First-principles data

Formula & Symmetry & Case & experimental value & Method & Result \\
\hline
Ba2CoO3 & P-1 & double counting: following, kelvin: 600 & - & PBEsol+DMFT at 600 K, paramagnetic & band gap of the paramagnetic state from DMFT 3.0 eV; largest persistent on-site moment along one axis in the paramagnetic DMFT solution 2.8 μ_B; maximum instantaneous local moment along a single axis (DMFT) 2.85 μ_B \\
TiV$_2$I$_6$ & P-3m1, trigonal & u: 4.1, double counting: following, kelvin: 600 & - & PBEsol+DMFT at 600 K with U = 4.1 eV, paramagnetic & band gap of the paramagnetic state from DMFT 0.8 eV; largest persistent on-site moment along one axis in the paramagnetic DMFT solution 3.0 μ_B; maximum instantaneous local moment along a single axis (DMFT) 3.13 μ_B \\
La$_2$Ni$_{17}$ & R-3m, rhombohedral & double counting: fixed, kelvin: 600 & - & PBEsol+DMFT at 600 K with a fixed double counting, paramagnetic & band gap of the paramagnetic state from DMFT 0.0 eV; DMFT mass enhancement 1.9; electronic specific heat coefficient γ per formula unit from dynamical mean-field theory 193.1 mJ/(mol K²); largest persistent on-site moment along one axis in the paramagnetic DMFT solution 0.3 μ_B; maximum instantaneous local moment along a single axis (DMFT) 1.03 μ_B \\
NiTa$_3$S$_6$ & P6$_3$/mcm, hexagonal & double counting: fixed, kelvin: 600 & NiTa3S6 (P6322): band gap = 0 eV (metallic, no gap) & PBEsol+DMFT at 600 K with a fixed double counting, paramagnetic & band gap of the paramagnetic state from DMFT 0.0 eV; DMFT mass enhancement 1.7; electronic specific heat coefficient γ per formula unit from dynamical mean-field theory 35.9 mJ/(mol K²); largest persistent on-site moment along one axis in the paramagnetic DMFT solution 0.6 μ_B; maximum instantaneous local moment along a single axis (DMFT) 1.10 μ_B \\
LaCo$_4$B & P6/mmm, hexagonal & double counting: fixed, kelvin: 600 & - & PBEsol+DMFT at 600 K with a fixed double counting, paramagnetic & band gap of the paramagnetic state from DMFT 0.0 eV; DMFT mass enhancement 2.3; electronic specific heat coefficient γ per formula unit from dynamical mean-field theory 83.8 mJ/(mol K²); largest persistent on-site moment along one axis in the paramagnetic DMFT solution 1.2 μ_B; maximum instantaneous local moment along a single axis (DMFT) 1.72 μ_B \\
Ta$_3$Mn$_3$C & I4$_1$md, tetragonal & double counting: fixed, kelvin: 600 & - & PBEsol+DMFT at 600 K with a fixed double counting, paramagnetic & band gap of the paramagnetic state from DMFT 0.0 eV; DMFT mass enhancement 2.4; electronic specific heat coefficient γ per formula unit from dynamical mean-field theory 68.6 mJ/(mol K²); local magnetic moment at long times in dynamical mean-field theory 1.7 μ_B; instantaneous local moment from dynamical mean-field theory 2.59 μ_B \\
FeIrGe & F-43m, cubic & double counting: fixed, kelvin: 600 & - & PBEsol+DMFT at 600 K with a fixed double counting, paramagnetic & band gap of the paramagnetic state from DMFT 0.0 eV; largest persistent on-site moment along one axis in the paramagnetic DMFT solution 2.5 μ_B; maximum instantaneous local moment along a single axis (DMFT) 2.73 μ_B \\
Zr$_2$Fe$_3$Si & R-3m, rhombohedral & double counting: fixed, kelvin: 600 & - & PBEsol+DMFT at 600 K with a fixed double counting, paramagnetic & band gap of the paramagnetic state from DMFT 0.0 eV; DMFT mass enhancement 2.5; electronic specific heat coefficient γ per formula unit from dynamical mean-field theory 98.9 mJ/(mol K²); largest persistent on-site moment along one axis in the paramagnetic DMFT solution 1.1 μ_B; maximum instantaneous local moment along a single axis (DMFT) 2.03 μ_B \\